First-principles data

AgCu2PS4 [Pmn21] by r2SCAN meta-GGA → band gap's slope at 300 K (by thermal expansion) -0.16 meV/K, band gap's zero point shift (by thermal expansion) -32 meV, band gap's shift at 300 K (by thermal expansion) -62 meV
MgCdO2 [R-3m, No. 166] by r2SCAN meta-GGA → band gap's slope at 300 K -0.67 meV/K, band gap's zero point shift -405 meV, band gap's shift at 300 K -504 meV, band gap's change from 0 to 300 K -99 meV, mean electronic permittivity 4.20